DFT results

crystal	symmetry	functional	result
CaRuIrGe2	I-4m2	r2SCAN	Ca 3d PDOS at E_F (states/eV/Ca atom) 0.38; Ru 4d PDOS at E_F (states/eV/Ru atom) 0.84; Ir 5d PDOS at E_F (states/eV/Ir atom) 0.37; Ge 4s PDOS at E_F (states/eV/Ge atom) 0.070; Ge 4p PDOS at E_F (states/eV/Ge atom) 0.23
TiTaMn₂	Fm3̄m	r2SCAN	Ti 3d PDOS at E_F (states/eV/Ti atom) 0.26; Ta 5d PDOS at E_F (states/eV/Ta atom) 0.20; Mn 3d PDOS at E_F (states/eV/Mn atom) 0.59
Mg2MnAl3S8	R-3m	r2SCAN	Mn 3d PDOS at E_F (states/eV/Mn atom) 0.58; Al 3p PDOS at E_F (states/eV/Al atom) 0.004; S 3p PDOS at E_F (states/eV/S atom) 0.16
Mn₂O₃F	C2	r2SCAN+U	Mn 3d PDOS at E_F (states/eV/Mn atom) 0.13; O 2p PDOS at E_F (states/eV/O atom) 0.053; F 2p PDOS at E_F (states/eV/F atom) 0.040
CaPtZn	P6̄2m	r2SCAN	Ca 3d PDOS at E_F (states/eV/Ca atom) 0.20; Pt 5d PDOS at E_F (states/eV/Pt atom) 0.11; Zn 3d PDOS at E_F (states/eV/Zn atom) 0.005
Ca4Pd2Al3	C2/m	r2SCAN	Ca 3d PDOS at E_F (states/eV/Ca atom) 0.44; Pd 4d PDOS at E_F (states/eV/Pd atom) 0.19; Al 3p PDOS at E_F (states/eV/Al atom) 0.59
Ce3Sn5	Cmcm	r2SCAN	Ce 5d PDOS at E_F (states/eV/Ce atom) 0.64; Ce 4f PDOS at E_F (states/eV/Ce atom) 0.74; Sn 5s PDOS at E_F (states/eV/Sn atom) 0.071; Sn 5p PDOS at E_F (states/eV/Sn atom) 0.36
Nb₆RhPt	Pm3̄	r2SCAN	Nb 4d PDOS at E_F (states/eV/Nb atom) 0.93; Rh 4d PDOS at E_F (states/eV/Rh atom) 0.51; Pt 5d PDOS at E_F (states/eV/Pt atom) 0.51
BaMg9Pt2	I41/amd	r2SCAN	Ba 5d PDOS at E_F (states/eV/Ba atom) 1.47; Pt 5d PDOS at E_F (states/eV/Pt atom) 0.22
Mg3AgGa2	P4/mmm	r2SCAN	Ag 4d PDOS at E_F (states/eV/Ag atom) 0.030; Ga 4s PDOS at E_F (states/eV/Ga atom) 0.11; Ga 4p PDOS at E_F (states/eV/Ga atom) 0.43
SrCa2GaN	P4/mmm	r2SCAN+rVV10	Sr 4d PDOS at E_F (states/eV/Sr atom) 0.38; Ca 3d PDOS at E_F (states/eV/Ca atom) 0.22; Ga 4s PDOS at E_F (states/eV/Ga atom) 0.016; Ga 4p PDOS at E_F (states/eV/Ga atom) 1.08; N 2p PDOS at E_F (states/eV/N atom) 0.14
CaAu2Bi	Amm2	r2SCAN	Ca 3d PDOS at E_F (states/eV/Ca atom) 0.32; Au 5d PDOS at E_F (states/eV/Au atom) 0.080; Bi 6s PDOS at E_F (states/eV/Bi atom) 0.022; Bi 6p PDOS at E_F (states/eV/Bi atom) 0.69
Sc₃Co₂IrSn₃	P6̄2m	r2SCAN	Sc 3d PDOS at E_F (states/eV/Sc atom) 0.46; Co 3d PDOS at E_F (states/eV/Co atom) 0.50; Ir 5d PDOS at E_F (states/eV/Ir atom) 0.26; Sn 5s PDOS at E_F (states/eV/Sn atom) 0.010; Sn 5p PDOS at E_F (states/eV/Sn atom) 0.26
K₂AgNiBr₆	I4/m	r2SCAN+U+rVV10	Ag 4d PDOS at E_F (states/eV/Ag atom) 0.21; Ni 3d PDOS at E_F (states/eV/Ni atom) 0.029; Br 4p PDOS at E_F (states/eV/Br atom) 0.11
SrGa₂Bi	P2₁/m	r2SCAN+rVV10	Sr 4d PDOS at E_F (states/eV/Sr atom) 0.27; Ga 4s PDOS at E_F (states/eV/Ga atom) 0.049; Ga 4p PDOS at E_F (states/eV/Ga atom) 0.25; Bi 6s PDOS at E_F (states/eV/Bi atom) 0.050; Bi 6p PDOS at E_F (states/eV/Bi atom) 0.63
Ba₆PtAu₂O	P2₁/c	r2SCAN	Ba 5d PDOS at E_F (states/eV/Ba atom) 0.63; Pt 5d PDOS at E_F (states/eV/Pt atom) 0.068; Au 5d PDOS at E_F (states/eV/Au atom) 0.034; O 2p PDOS at E_F (states/eV/O atom) 0.060